DFT results

the Bethe-Salpeter equation for an X-ray absorption spectrum (on r²SCAN's bands) gives tetragonal (NO2)BF4 (I-4) a BSE-calculated cross-section σ at the first peak of the nitrogen K-edge NEXAFS spectrum of 15.25 Mb.
the Bethe-Salpeter equation for an X-ray absorption spectrum (on r²SCAN's bands) gives rhombohedral (NO2)BrF6 (R-3) a BSE-calculated cross-section σ at the first peak of the nitrogen K-edge NEXAFS spectrum of 15.385 Mb.